Crystal, Space group, Functional, Remark, Result
GdFe4Ga8, I4/mmm, PBE+U, -, magnetic moment 0.88 μB per formula unit
CoPd5CuGaS2, I-4m2, r²SCAN, the magnetic order is undecided, magnetic moment per formula unit 2.38 μB
spinel MnFe2O4, Fd-3m, r²SCAN+U, -, net magnetic moment 5.00 μB/formula unit
Be8Si8BiSb15, C2, HSEsol, -, net magnetic moment 0.00 μB per formula unit
RbAl2F7, P2/m, PBE0, -, magnetic moment 0.00 μB/formula unit
W2MnPd9, P4/mmm, DFT-LDA, another spin order may be lower, total magnetic moment 4.91 μB per formula unit
GaPO4, Cmmm, r²SCAN, -, magnetic moment per formula unit 0.00 μB
Hg2OI, C2/m, r²SCAN+D4, -, magnetic moment 0.00 μB per formula unit
Fe2Pt3Ni3, P-4m2, r²SCAN, another spin order may be lower, magnetic moment 10.23 μB per formula unit
Mn3Sn, P6_3/mmc, r²SCAN+D3, in its own antiferromagnetic order, net magnetic moment 0.00 μB/formula unit
Co3Pt, P4/mmm, r²SCAN, -, total spin moment 6.17 μB/formula unit
VMnB2, Amm2, optB88-vdW, -, net moment per formula unit 1.32 μB